Simulation summary

| compound | space group | functional | remark | magnetic energy difference ΔE = E_other − EFM (lowest-energy other order) [meV per magnetic atom] |
|---|---|---|---|---|
| MnGe5Te6Se | R3m | r²SCAN | the magnetic order is undecided | -1 |